Calculated properties

Within MACE-MPA-0 (machine-learned potential), Ga3 Sc5 [P6_3/mcm, no. 193] is found to have a unit-cell volume of 341.1 Å³, a number of formula units Z of 2 and a volume per atom of 21.32 Å³.